{"compound": "HfNb2Mo", "space_group": "Immm", "method": "r2SCAN", "colour CIELAB (L*)": 79, "colour CIELAB (a*)": 1, "colour CIELAB (b*)": 2, "colour CIELAB (C*)": 3}
{"compound": "vanadium monoselenide", "space_group": "P6_3/mmc", "system": "(11-20) face, terminated by Se over V", "method": "r2SCAN", "moment within spheres of topmost atoms (V) [μB]": 2.25}
{"compound": "Sc6Mg2CO", "space_group": "Fm-3m", "method": "r2SCAN", "mean Bader basin volume (Sc) [Å³]": 16.0, "mean Bader basin volume (Mg) [Å³]": 29.6, "mean Bader basin volume (C) [Å³]": 19.3, "mean Bader basin volume (O) [Å³]": 13.5}
{"compound": "Rh2Pd3Pt3", "space_group": "Pmmm", "method": "r2SCAN", "sizes of spin moments (with spin-orbit coupling, Rh) [μB]": 0.57, "sizes of spin moments (with spin-orbit coupling, Pd) [μB]": 0.28, "sizes of spin moments (with spin-orbit coupling, Pt) [μB]": 0.22, "net spin moment (with spin-orbit coupling) [μB per formula unit]": 2.54}
{"compound": "Sr3AcV2O8", "space_group": "C2", "method": "HSE06", "calculated least direct gap [eV]": 1.88, "calculated band gap with spin-orbit coupling [eV]": 1.63}
{"compound": "SrMg5Ge2", "space_group": "Immm", "method": "r2SCAN", "electrons per atom (filled shells, Ge 4s)": 1.8, "band centre from the Fermi level (filled shells, Ge 4s) [eV]": -8.66, "electrons per atom (filled shells, Ge 4p)": 4.5, "band centre from the Fermi level (filled shells, Ge 4p) [eV]": -2.59}
{"compound": "Na2NiPuO6", "space_group": "P2_1/c", "method": "r2SCAN+U", "electron density of states mass [m_e]": 9.8, "effective density of conduction states at 300 K [per cm³]": 7.7e+20, "distance to the next conduction band of its spin [eV]": 0.00, "distance to the conduction bottom of the other spin [eV]": 1.15, "hole mass [m_e]": 1.9, "hole density of states mass [m_e]": 1.4}
{"compound": "chalcopyrite cadmium tin phosphide", "space_group": "I-42d", "system": "P interstitial", "method": "HSE06", "transition level above valence band (+1/0) [eV]": 1.01, "transition level below conduction band (+1/0) [eV]": 0.20}